Calculated properties

crystal & symmetry & theory & density [g/cm³] & cohesive energy [eV/atom] & states at Fermi level [per eV per atom] \\
\hline
Ti2W3N5 & C2/m & r2SCAN meta-GGA & 11.02 & 6.67 & 0.29 \\